r2SCAN run on triclinic Cu16CoMo7O32 in No. 1 finished: unit cell volume (Z = 1) = 718.5 Å³
PBEsol run on Co2AgCu in P2/m finished: unit cell volume = 49.24 Å³, number of formula units Z = 1, volume per atom = 12.31 Å³
r2SCAN run on hexagonal PaPtSn in No. 189 finished: unit cell volume (Z = 3) = 201.4 Å³, volume per atom = 22.38 Å³
r2SCAN run on alpha-cristobalite SiO2 in No. 92 finished: unit cell volume (12 atoms) = 171.8 Å³
r2SCAN+rVV10 run on rhombohedral RbNbCl6 in No. 148 finished: unit cell volume (hexagonal axes) = 642.5 Å³, number of formula units Z = 3
r2SCAN run on cubic MgTiIrAl in No. 216 finished: unit cell volume = 240.0 Å³, number of formula units Z = 4
PBEsol run on tetragonal Na5CoSeO2 in No. 123 finished: unit cell volume = 172.2 Å³, number of formula units Z = 1
SevenNet-l3i5 (machine-learned potential) run on cubic CsTlCl3 in No. 225 finished: unit cell volume = 1462 Å³, number of atoms in the cell = 40
Stillinger-Weber (force field) run on monoclinic Hg8S6TeSe in No. 6 finished: unit cell volume = 422.8 Å³, number of formula units Z = 1
MACE-MPA-0 (machine-learned potential) run on orthorhombic GaAlBi2 in No. 43 finished: unit cell volume (32 atoms) = 1051 Å³, volume per atom = 32.83 Å³
r2SCAN run on cubic MnCo2In in No. 225 finished: unit cell volume (Z = 4) = 216.6 Å³, volume per atom = 13.54 Å³
r2SCAN run on Cs5CuO2Te in P4/mmm finished: unit cell volume (9 atoms) = 340.2 Å³
r2SCAN run on orthorhombic Mn2Ni3Si3 in No. 63 finished: unit cell volume = 372.5 Å³, number of atoms in the cell = 32
r2SCAN run on rock salt YSb finished: unit cell volume (Z = 4) = 239.2 Å³
PBEsol run on cubic MnCoAgGe in No. 216 finished: unit cell volume (Z = 4) = 215.8 Å³
PBEsol run on monoclinic Au4AgSb in No. 12 finished: unit cell volume = 217.5 Å³, number of atoms in the cell = 12
r2SCAN run on monoclinic Mo2N3 in No. 8 finished: unit cell volume = 216.0 Å³, number of atoms in the cell = 20
B3LYP run on monoclinic NaAl(CN2)2 in No. 12 finished: unit cell volume = 183.0 Å³, number of atoms in the cell = 16, volume per atom = 11.44 Å³
optB88-vdW run on tetragonal WGe2 in No. 139 finished: unit cell volume (6 atoms) = 95.34 Å³
PBEsol run on tetragonal Al3InTe4 in No. 121 finished: unit cell volume = 433.4 Å³, number of formula units Z = 2, volume per atom = 27.09 Å³
PBE+U run on RbKNiF4 in P4/mmm finished: unit cell volume = 229.2 Å³, number of atoms in the cell = 14
PET-OMAD-S (machine-learned potential) run on rhombohedral In2NAs in No. 160 finished: unit cell volume (hexagonal axes, Z = 6) = 510.6 Å³
r2SCAN run on orthorhombic Fe3Ru5Co2Ni4 in No. 38 finished: unit cell volume = 338.1 Å³, number of atoms in the cell = 28
r2SCAN run on tetragonal Li3Hg2In3S8 in No. 81 finished: unit cell volume = 377.7 Å³, number of atoms in the cell = 16